Simulation summary

TiVCo2 [#156]
functional: PBEsol
total magnetic moment: 0.00 μB per formula unit

SrAl2Te4 [#70]
functional: r2SCAN+rVV10
total magnetic moment: 0.00 μB per formula unit

Li6Cr2MnF18 [#164]
functional: r²SCAN
remark: another spin order may be lower
total magnetic moment: 6.99 μB per formula unit

MoAu3P2 [#11]
functional: r2SCAN+rVV10
total magnetic moment: 0.00 μB per formula unit